Computed values

[GGA-PBEsol] ordered YTa0.5Nb0.5O4 in P2 (remark: doubtful: two programs disagree under PBEsol): imaginary part of the refractive index at 193 nm = 1.006
[GGA-PBEsol] Mg4ZnS5 in R-3m: imaginary part of the refractive index at 193 nm = 2.407